Task: estimate the rVV10 result for C<sub>5</sub>H<sub>8</sub>BrIN<sub>2</sub>OS (space group P-1, no. 2).
Answer: shear modulus (Hill average) 5.57 GPa, Young's modulus (Hill average) 14.78 GPa and Poisson's ratio (Hill average) 0.327

Task: estimate the r²SCAN result for La<sub>2</sub>NiRh<sub>3</sub>Ga<sub>4</sub> (space group P-4m2, no. 115).
Answer: energy of formation -0.8 eV/atom

Task: estimate the r²SCAN+rVV10 result for Ag<sub>5</sub>PuBr<sub>12</sub> (space group C2/m, no. 12).
Answer: band centre from the valence band top (filled shells, Br 4p) -2.31 eV

Q: What does r²SCAN give for BaAu2Si2 (space group Fddd)?
A: The field gradient Vzz (Ba) is -0.52 ×10²¹ V/m², the field gradient's asymmetry (Ba) is 0.79, the quadrupole coupling size (Ba) is 2.99 MHz, the highest NQR line (Ba) is 1.64 MHz, the field gradient Vzz (Si) is 3.39 ×10²¹ V/m² and the field gradient's asymmetry (Si) is 0.92.

Task: estimate the r²SCAN with HSE06 band edges result for interstitial hydrogen (H<sub>i</sub>) in RbH<sub>2</sub>PO<sub>2</sub> (space group Pnma, no. 62).
Answer: transition level above valence band (+1/-1) 4.31 eV and transition level below conduction band (+1/-1) 2.47 eV

Task: estimate the r²SCAN result for Mg<sub>4</sub>IrCu (space group I422, no. 97) (at 5 GPa).
Answer: lattice constant a 6.205 Å, lattice constant c 5.274 Å, density 5.773 g/cm³, mean distance to the nearest neighbour 2.643 Å, shortest distance from Mg to its first shell of neighbours 2.647 Å and longest distance from Mg to its first shell of neighbours 3.403 Å

Task: estimate the r²SCAN result for EuHg<sub>3</sub> (space group P6<sub>3</sub>/mmc, no. 194).
Answer: largest atomic moment 6.89 μB, magnetisation 0.00 T, size of the spin polarisation at Fermi level 0.00 % and lead of parallel spins over the best other order -11 meV per magnetic atom

Q: What does HSE06 give for interstitial H in zinc-blende GaSb (space group F-43m) (remark: shallow levels aren't counted)?
A: The highest stable charge is 1 e.

Task: estimate the r²SCAN+rVV10 result for AuSn<sub>2</sub>Se (space group R-3m, no. 166).
Answer: shear modulus 22.6 GPa, Young's modulus 61.1 GPa, Poisson ratio 0.35, density 8.94 g/cm³, hydrostatic bulk modulus 66.2 GPa and universal anisotropy index 2.8

Q: What does r²SCAN+rVV10 give for 2H-WS<sub>2</sub> (at 600 K)?
A: The lattice thermal conductivity is 64 W/(m K), the isotopically pure lattice thermal conductivity is 73 W/(m K), the lattice thermal conductivity in 100 nm grains is 25 W/(m K), the lattice thermal diffusivity is 29 mm²/s, the isochoric heat capacity is 2.19 MJ/(m³ K) and the heat capacity weighted anharmonic linewidth percent of frequency is 0.33.

Task: estimate the MS1 result for V<sub>3</sub>PdCu (space group I4mm, no. 107).
Answer: density of states within about 0.2 eV of the Fermi level 0.805 states/eV per atom

Q: What does r²SCAN give for Ra2ScPaO6 (space group Fm-3m)?
A: The nearest neighbours (Sc–O) is 2.14 Å, the nearest neighbours (Pa–O) is 2.18 Å and the nearest neighbours (Ra–O) is 3.05 Å.